Calculated properties

hybrid DFT (HSE06) predicts that YPd6Al [P4/mmm] has a calculated bandgap of 0.00 eV.
r2SCAN + spin-orbit coupling gives hole-type charge carriers in RbCdZrF7 [Cmcm] (remark: The holes are so heavy that they may hop rather than move in bands, which the calculation assumes) a Seebeck coefficient S at room temperature and doping concentration 1e+18 cm⁻³ of 798 μV/K, a Seebeck coefficient S at room temperature and doping concentration 1e+19 cm⁻³ of 600 μV/K, a Seebeck coefficient S at room temperature and doping concentration 1e+20 cm⁻³ of 401 μV/K and a Seebeck coefficient S at room temperature and doping concentration 1e+21 cm⁻³ of 199 μV/K.